Simulation summary

## AcLuO$_3$ [Imma]
HSE06 results
volume of the conventional unit cell (Z = 4): 307.6 Å³